bilayer CdCl(OH) / r2SCAN+rVV10 (remark: this method failed a lab check: normal stiffness) / layer-breathing force constant per unit area (K_z) 47.8 GPa/nm
Al6FeGe2 (space group #189) / DFT (r2SCAN) / stiffness coefficient c11 179 GPa / stiffness coefficient c12 78.9 GPa / stiffness coefficient c13 41.7 GPa / stiffness coefficient c33 161 GPa / stiffness coefficient c44 51.4 GPa
Zr7Co3 (space group P63mc) / DFT (r2SCAN) / free-carrier plasma frequency 1.69 eV / Fermi velocity v_F (rms) 1.54 ×10⁵ m/s / product of resistivity and mean free path 28.5 ×10⁻¹⁶ Ω m² / smallest principal plasma frequency 1.63 eV / largest principal value of ω_p 1.72 eV / ρλ product along the best axis 25.7 ×10⁻¹⁶ Ω m²
W4Ta (space group #139) / hybrid DFT (HSE06) / calculated VBM–CBM gap 0.0 eV
Pt5Mg (space group #65), ε_[100] = -0.75%, uniaxial / PET-OMAD-S (machine-learned potential) / lowest ω_opt(Γ) (< 0 if imaginary) 93.81 cm⁻¹
TcLi3H6 (space group #58) / DFT (r2SCAN) / small-sphere absorption in water over the 400–700 nm range 16 μm²/μm³ / small-sphere absorption in water over the 700–1350 nm range 5.8 μm²/μm³
cubic BAs (space group F-43m), +1.6% uniaxial strain along [110] / PET-OMat-S (machine-learned potential) / lowest ω_opt(Γ) (< 0 if imaginary) 670.4 cm⁻¹
Rh6NiCr (space group #123) / r2SCAN + SOC / MAE/V -0.34 MJ/m³ / E_MCA -0.11 meV per magnetic atom